{"compound": "Ca2In2S5", "space_group": "P-3m1", "method": "HSE06 + SOC", "Seebeck coefficient Sa of the undoped material at 900 K [μV/K]": -602, "undoped c-axis Seebeck coefficient at 900 K [μV/K]": -944}
{"compound": "MgZn3O4", "space_group": "Cm", "method": "DFT-r2SCAN", "rigidity modulus [GPa]": 44, "tensile modulus [GPa]": 120}
{"compound": "α-Sn", "space_group": "Fd-3m", "method": "DFT-r2SCAN", "partial DOS of Sn 5s states at EF per eV and Sn atom": 0.001, "partial DOS of Sn 5p states at EF per eV and Sn atom": 0.014}
{"compound": "Ag2SbTe5", "space_group": "P-1", "method": "r2SCAN+rVV10", "formation enthalpy [eV per atom]": 0.02}